r²SCAN+U gives VO (space group Pmmn) a shear modulus μ of 105 GPa and a Young's modulus (Y) of 264 GPa.
r²SCAN gives Y5Pd2Bi (space group I4/mcm) an electron occupation of the 4d subshell per yttrium atom of 2.0, an Y 4d-band center vs. EF (occupied states) of -1.80 eV, an electron occupation of the 4d subshell per palladium atom of 9.2, a Pd 4d-band center vs. EF (occupied states) of -3.56 eV, an electron occupation of the 6s subshell per bismuth atom of 1.6 and a Bi 6s-band center vs. EF (occupied states) of -11.44 eV.